YTe (Pm-3m), wavelength: 532, thickness: 10
functional: DFT-PBEsol
lowest principal plasma energy: 4.31 eV
reflectance R at λ = 532 nm: 35 %
−Re(ε)/Im(ε) at a wavelength of 532 nm: 0.00
CIELAB lightness: 65
a* (CIE 1976 L*a*b*): -1
CIELAB b*: -2

Zr4C2S3 (R3m)
functional: DFT (r2SCAN)
lowest principal plasma energy: 1.01 eV
α_sol (flat surface): 57 %
−Re(ε)/Im(ε) at a wavelength of 633 nm: 0.00
reflectance R at λ = 633 nm: 42 %

CaInSe2 (P4/nmm)
functional: r2SCAN+rVV10
lowest principal plasma energy: 0.67 eV
α_sol (flat surface): 55 %
−Re(ε)/Im(ε) at a wavelength of 633 nm: 0.00
reflectance R at λ = 633 nm: 12 %

Pd2Ga (Pnma), wavelength: 633, thickness: 10
functional: DFT (r2SCAN)
lowest principal plasma energy: 3.62 eV
intermediate-to-maximum principal plasma frequency ratio: 0.88
reflectance R at λ = 633 nm: 63 %
−Re(ε)/Im(ε) at a wavelength of 633 nm: 0.41
CIELAB lightness: 82
a* (CIE 1976 L*a*b*): 0.00

Pt2Ge (I4/mmm), wavelength: 800, thickness: 10
functional: DFT-PBEsol
lowest principal plasma energy: 5.88 eV
intermediate-to-maximum principal plasma frequency ratio: 0.66
reflectance R at λ = 800 nm: 65 %
−Re(ε)/Im(ε) at a wavelength of 800 nm: 0.37
CIELAB lightness: 81
a* (CIE 1976 L*a*b*): 1